PET-OMat-S (machine-learned potential) predicts that Be2Si2P3Bi (C2) (remark: without LO-TO splitting) has a top zone-centre optical mode of 565 1/cm. LDA gives Cd3Se2Te2Zn (R3m) (remark: without LO-TO splitting) a top zone-centre optical mode of 201 1/cm.